Task: estimate the TASK result for Nb₃Si₅C₈ in P3m1 (pressurized to 6 GPa).
Answer: density of states within about 0.4 eV of the Fermi level 0.302 states/eV per atom